Q: What does r2SCAN with spin–orbit coupling give for Rh2ZnSe4 (Fd-3m) (remark: The undoped crystal's own electrons and holes change the coefficient by 10 μV/K or more up to 10¹⁹ per cm³ at 600 K and up to 10²⁰ at 900 K, and the second set's often at heavier doping and lower temperature too. Those values, of which some even have their sign reversed, hang on the gap, and on giving electrons and holes the same relaxation time. r2SCAN usually makes a gap too narrow. HSE06 gives these bands a gap of 1.17 eV)?
A: The undoped carriers of each sign (300 K) is 1e+15 per cm³, the undoped carriers of each sign (600 K) is 1.1e+18 per cm³ and the undoped carriers of each sign (900 K) is 1.4e+19 per cm³.

Task: estimate the r2SCAN with spin–orbit coupling result for rhombohedral Sb2Se3 (R-3m) (remark: The undoped crystal's own electrons and holes change the coefficient by 10 μV/K or more up to 10¹⁸ per cm³ at 300 K, up to 10¹⁹ at 600 K and up to 10²⁰ at 900 K, and the second set's often at heavier doping and lower temperature too. Those values hang on the gap, and on giving electrons and holes the same relaxation time. r2SCAN usually makes a gap too narrow. HSE06 gives these bands a gap of 0.19 eV).
Answer: undoped carriers of each sign (300 K) 2.8e+17 per cm³, undoped carriers of each sign (600 K) 2.6e+18 per cm³ and undoped carriers of each sign (900 K) 1.1e+19 per cm³

Task: estimate the HSE06 with spin–orbit coupling result for WY3B7 (Cmcm).
Answer: undoped carriers of each sign (300 K) 2e+20 per cm³, undoped carriers of each sign (600 K) 3.3e+20 per cm³ and undoped carriers of each sign (900 K) 5.2e+20 per cm³

Q: What does r2SCAN with spin–orbit coupling give for In5S5Br (Pmn21)?
A: The undoped carriers of each sign (900 K) is 3e+16 per cm³.

Q: What does HSE06 with spin–orbit coupling give for Te (R-3)?
A: The undoped carriers of each sign (600 K) is 7.1e+16 per cm³ and the undoped carriers of each sign (900 K) is 2.2e+18 per cm³.

Q: What does HSE06 with spin–orbit coupling give for CuScSb2S5 (Cmc21)?
A: The undoped carriers of each sign (900 K) is 6.3e+15 per cm³.

Task: estimate the HSE06 with spin–orbit coupling result for Tl2Se3 (C2/c).
Answer: undoped carriers of each sign (600 K) 5.7e+15 per cm³ and undoped carriers of each sign (900 K) 2.9e+17 per cm³

Q: What does r2SCAN with spin–orbit coupling give for NbSiSb (P4/nmm) (remark: The undoped crystal's own electrons and holes change the coefficient by 10 μV/K or more up to 10²¹ per cm³ at 300 K, up to 10²¹ at 600 K and up to 10²¹ at 900 K, and the second set's often at heavier doping and lower temperature too. Those values, of which some even have their sign reversed, hang on the overlap, and on giving electrons and holes the same relaxation time. HSE06 gives these bands no gap)?
A: The undoped carriers of each sign (300 K) is 7.5e+20 per cm³, the undoped carriers of each sign (600 K) is 8.1e+20 per cm³ and the undoped carriers of each sign (900 K) is 9e+20 per cm³.

Q: What does HSE06 with spin–orbit coupling give for Sb2Se2S (R-3m)?
A: The undoped carriers of each sign (300 K) is 3.4e+16 per cm³, the undoped carriers of each sign (600 K) is 7.5e+17 per cm³ and the undoped carriers of each sign (900 K) is 3.5e+18 per cm³.

Q: What does HSE06 with spin–orbit coupling give for MgHgSe2 (P3m1)?
A: The undoped carriers of each sign (600 K) is 5.6e+14 per cm³ and the undoped carriers of each sign (900 K) is 3.4e+16 per cm³.

Task: estimate the r2SCAN with spin–orbit coupling result for Mo2Er2C3 (C2/m) (remark: The undoped crystal's own electrons and holes change the coefficient by 10 μV/K or more up to 10²¹ per cm³ at 300 K, up to 10²¹ at 600 K and up to 10²¹ at 900 K, and the second set's often at heavier doping and lower temperature too. Those values, of which some even have their sign reversed, hang on the overlap, and on giving electrons and holes the same relaxation time. r2SCAN can close a real gap).
Answer: undoped carriers of each sign (300 K) 1.7e+21 per cm³, undoped carriers of each sign (600 K) 1.8e+21 per cm³ and undoped carriers of each sign (900 K) 2e+21 per cm³

Task: estimate the r2SCAN with spin–orbit coupling result for SeS (P1).
Answer: undoped carriers of each sign (900 K) 1.4e+16 per cm³

Task: estimate the HSE06 with spin–orbit coupling result for Zn2SiTe4 (I-42m).
Answer: undoped carriers of each sign (900 K) 2.2e+15 per cm³

Q: What does HSE06 with spin–orbit coupling give for Ba3Ge2N2 (P21/m)?
A: The undoped carriers of each sign (300 K) is 3.3e+21 per cm³, the undoped carriers of each sign (600 K) is 3.3e+21 per cm³ and the undoped carriers of each sign (900 K) is 3.3e+21 per cm³.

Task: estimate the r2SCAN with spin–orbit coupling result for ordered SnSe0.5S0.5 (Pmn21) (remark: The undoped crystal's own electrons and holes change the coefficient by 10 μV/K or more up to 10¹⁸ per cm³ at 900 K, and the second set's often at heavier doping and lower temperature too. Those values hang on the gap, and on giving electrons and holes the same relaxation time. r2SCAN usually makes a gap too narrow. HSE06 gives these bands a gap of 1.01 eV).
Answer: undoped carriers of each sign (600 K) 1.2e+16 per cm³ and undoped carriers of each sign (900 K) 3.7e+17 per cm³

Q: What does r2SCAN with spin–orbit coupling give for Ba3P4 (Fdd2) (remark: The undoped crystal's own electrons and holes change the coefficient by 10 μV/K or more up to 10¹⁸ per cm³ at 600 K and up to 10¹⁹ at 900 K, and the second set's often at heavier doping and lower temperature too. Those values, of which some even have their sign reversed, hang on the gap, and on giving electrons and holes the same relaxation time. r2SCAN usually makes a gap too narrow. HSE06 gives these bands a gap of 1.09 eV)?
A: The undoped carriers of each sign (300 K) is 4.9e+13 per cm³, the undoped carriers of each sign (600 K) is 1.2e+17 per cm³ and the undoped carriers of each sign (900 K) is 2.5e+18 per cm³.